Computed values

## SrTiF₆ (No. 146)
PBE0 results
volume of the conventional unit cell (hexagonal axes, Z = 3): 398.6 Å³

## Cs2NaYbI6 (Fm-3m)
DFT (PBEsol) results
unit-cell volume: 1734 Å³
number of atoms in the cell: 40

## Ca₂Pd₃Si (No. 166)
SCAN+rVV10 results
volume of the conventional unit cell (hexagonal axes, 18 atoms): 320.3 Å³
volume per atom: 17.79 Å³

## CsMnInCl6 (P312)
HSE06 hybrid DFT results
unit cell volume: 300.0 Å³
number of atoms in the cell: 9
volume per atom: 33.33 Å³

## IrSe₂ (No. 62)
PBE+D3 results
unit cell volume: 468.7 Å³
number of atoms in the cell: 24

## Zn2SeTe (P-4m2)
DFT (PBEsol) results
cell volume V: 100.0 Å³
number of atoms in the cell: 4

## Nb₃SeS₃ (No. 176)
r2SCAN meta-GGA results
unit-cell volume (Z = 2): 287.7 Å³

## Ca₂Ag₂SeTeF₂ (No. 99)
r2SCAN meta-GGA results
volume of the conventional unit cell (Z = 1): 156.9 Å³

## PdTeSe (P3m1)
PET-OMAD-S (machine-learned potential) results
cell volume (3 atoms): 63.92 Å³

## pyrite-type GeO₂
DFT (PBEsol) results
cell volume V: 104.5 Å³
number of formula units Z: 4
volume per atom: 8.711 Å³

## Ca₂₀Si₈O₃₃(CO₃)₃ (No. 1)
BEEF-vdW results
conventional cell volume: 1014 Å³
number of atoms in the cell: 73
volume per atom: 13.89 Å³

## BaSrAu₄Sn₄ (No. 99)
r2SCAN meta-GGA results
unit cell volume: 257.6 Å³
number of atoms in the cell: 10
volume per atom: 25.76 Å³

## CeRuSi₃ (No. 107)
DFT (PBEsol) results
unit cell volume (10 atoms): 169.9 Å³

## PMCA Cu₂ZnSnS₄
DFT (PBEsol) results
unit cell volume: 155.3 Å³
number of formula units Z: 1

## Al8CoPtNi2 (C2/m)
DFT (PBEsol) results
cell volume V: 326.2 Å³
number of atoms in the cell: 24

## Sr₄SnS₅ (No. 87)
r²SCAN+rVV10 results
cell volume V: 534.8 Å³
number of atoms in the cell: 20
volume per atom: 26.74 Å³

## 1T-TaSe₂ (No. 164)
DFT-LDA results
volume of the unit cell: 61.26 Å³
number of atoms in the cell: 3

## SrSeCl (No. 12)
vdW-DF-cx results
unit-cell volume (Z = 4): 315.8 Å³
volume per atom: 26.32 Å³

## AgZn₂Ga (No. 160)
DFT (PBEsol) results
conventional cell volume (hexagonal axes, 12 atoms): 186.7 Å³
volume per atom: 15.56 Å³

## Zr3ScAg4 (I4mm)
DFT (PBEsol) results
conventional cell volume: 309.0 Å³
number of formula units Z: 2
volume per atom: 19.31 Å³

## Sc₁₀Ge₃Te₃ (No. 189)
r2SCAN meta-GGA results
unit cell volume (16 atoms): 341.3 Å³

## ZrSb (P213)
DFT (PBEsol) results
conventional cell volume: 176.6 Å³
number of atoms in the cell: 8

## PtPdSi₂ (No. 31)
DFT (PBE) results
volume of the unit cell (8 atoms): 122.1 Å³
volume per atom: 15.26 Å³

## YGaGeO₅ (No. 55)
r2SCAN meta-GGA results
unit cell volume: 350.4 Å³
number of formula units Z: 4
volume per atom: 10.95 Å³

## PbSn₂HgTe₄ (No. 47)
SevenNet-0 (machine-learned potential) results
volume of the conventional unit cell: 260.5 Å³
number of formula units Z: 1

## La₂Pt₈As (No. 123)
r2SCAN meta-GGA results
volume of the unit cell: 201.6 Å³
number of atoms in the cell: 11

## NbTaCr (No. 74)
r2SCAN meta-GGA results
volume of the unit cell (12 atoms): 196.3 Å³

## NS₃F (No. 7)
rev-vdW-DF2 results
unit-cell volume: 200.3 Å³
number of formula units Z: 2
volume per atom: 20.03 Å³

## Cu3BrCl2 (Imm2)
r2SCAN meta-GGA results
cell volume V: 243.5 Å³
number of atoms in the cell: 12

## ZnIn2Se4 (I-4)
r2SCAN meta-GGA results
volume of the conventional unit cell (Z = 2): 384.6 Å³
volume per atom: 27.47 Å³

## In3AlAs2Bi2 (Fmm2)
DFT (PBEsol) results
volume of the conventional unit cell: 1000 Å³
number of formula units Z: 4

## BaSr₃Pt₄Te₄ (No. 12)
DFT (PBEsol) results
cell volume V: 632.0 Å³
number of formula units Z: 2
volume per atom: 26.33 Å³